SnP2S6 [R3] | PBE | unit cell volume (hexagonal axes): 736.6 Å³ | number of formula units Z: 3 | volume per atom: 27.28 Å³
Fe$_{11}$Ti$_{4}$O$_{24}$ [Cc, monoclinic] | r2SCAN+U | unit cell volume (Z = 4): 1700 Å³ | volume per atom: 10.90 Å³
CuAsTe2 [Pnma] | r2SCAN+rVV10 | unit cell volume (Z = 4): 425.6 Å³ | volume per atom: 26.60 Å³
ZrTiO4 [P2/c] | r²SCAN | unit cell volume (12 atoms): 127.2 Å³
cubic CoO [Fm$\bar{3}$m, cubic] | PBEsol | unit cell volume (Z = 4): 69.84 Å³
FeBr$_{2}$ [P$\bar{3}$m1, trigonal] | optB88-vdW | unit cell volume: 73.86 Å³ | number of atoms in the cell: 3
Rb$_{2}$ZrClI$_{4}$Br [I4mm, tetragonal] | B3PW91 | unit cell volume: 780.6 Å³ | number of atoms in the cell: 18
Sc$_{10}$FeRu [P$\bar{1}$, triclinic] | r2SCAN+rVV10 | unit cell volume (12 atoms): 260.3 Å³
TaRhAl$_{5}$ [P4/mmm, tetragonal] | PET-OMAD-S (machine-learned potential) | unit cell volume: 111.4 Å³ | number of formula units Z: 1
Pb$_{3}$Se$_{2}$Te [Immm, orthorhombic] | PET-OMat-S (machine-learned potential) | unit cell volume: 382.1 Å³ | number of formula units Z: 2
Ti3V2Ga3 [Immm] | r²SCAN | unit cell volume (Z = 2): 243.5 Å³ | volume per atom: 15.22 Å³
PtHgSe$_{2}$ [C2/m, monoclinic] | PBE | unit cell volume: 222.1 Å³ | number of formula units Z: 2
ScZr$_{2}$ZnN [P4/mmm, tetragonal] | r²SCAN | unit cell volume: 85.80 Å³ | number of formula units Z: 1
SrCaCoN$_{2}$ [C2/m, monoclinic] | r²SCAN | unit cell volume (20 atoms): 342.0 Å³ | volume per atom: 17.10 Å³
CuAu-I-type Ga$_{2}$SbAs | PBEsol | unit cell volume: 102.2 Å³ | number of formula units Z: 1
theta-Ga$_{2}$Cu [P4/mmm, tetragonal] | PW91 | unit cell volume (3 atoms): 52.20 Å³
Ta2NbCrN4 [P3m1] | SevenNet-0 (machine-learned potential) | unit cell volume: 96.06 Å³ | number of atoms in the cell: 8 | volume per atom: 12.01 Å³
Mg$_{2}$TiGeO$_{6}$ [R3, rhombohedral] | rigid-ion Morse (force field) | unit cell volume (hexagonal axes, 30 atoms): 307.3 Å³
La$_{5}$In$_{2}$Ge$_{2}$ [Cmce, orthorhombic] | r²SCAN | unit cell volume: 1120 Å³ | number of formula units Z: 4
CuPtSb [F$\bar{4}$3m, cubic] | PET-OMAD-S (machine-learned potential) | unit cell volume: 223.4 Å³ | number of atoms in the cell: 12
Pt3HgO6 [Cmmm] | PET-OMat-S+D3(BJ) (machine-learned potential) | unit cell volume (Z = 2): 242.1 Å³ | volume per atom: 12.11 Å³
Ta$_{3}$Nb$_{3}$C$_{4}$N$_{2}$ [Pm, monoclinic] | PBE | unit cell volume: 144.3 Å³ | number of formula units Z: 1
Cs₄H₄NiPt [P4/mmm, no. 123] | MACE-MPA-0 (machine-learned potential) | unit cell volume: 274.7 Å³ | number of atoms in the cell: 10 | volume per atom: 27.47 Å³
ZrMo$_{2}$SiC$_{4}$ [P3m1, trigonal] | TM | unit cell volume: 101.9 Å³ | number of atoms in the cell: 8
Mg$_{2}$SnO$_{4}$ [P4$_{1}$22, tetragonal] | r²SCAN | unit cell volume (Z = 4): 322.6 Å³
La$_{2}$FeAl$_{3}$ [R$\bar{3}$m, rhombohedral] | PBE | unit cell volume (hexagonal axes): 383.7 Å³ | number of formula units Z: 3
KCuH$_{2}$ [I$\bar{4}$2d, tetragonal] | PBEsol | unit cell volume (16 atoms): 209.5 Å³ | volume per atom: 13.09 Å³
TaNb$_{2}$Pd$_{6}$Al$_{3}$ [Cmmm, orthorhombic] | HISS+SOC | unit cell volume: 358.9 Å³ | number of atoms in the cell: 24 | volume per atom: 14.95 Å³
Ga$_{3}$As$_{3}$N$_{8}$ [Pm, monoclinic] | PET-OMat-S (machine-learned potential) | unit cell volume: 180.2 Å³ | number of atoms in the cell: 14
LaSc$_{2}$Ga$_{2}$ [I4/mmm, tetragonal] | r2SCAN+rVV10 | unit cell volume (Z = 2): 239.4 Å³ | volume per atom: 23.94 Å³
CsCd$_{2}$BO$_{3}$Cl$_{2}$ [R32, rhombohedral] | mBEEF | unit cell volume (hexagonal axes): 742.5 Å³ | number of atoms in the cell: 27
PdPbBi [I4mm, tetragonal] | optB88-vdW | unit cell volume: 160.6 Å³ | number of atoms in the cell: 6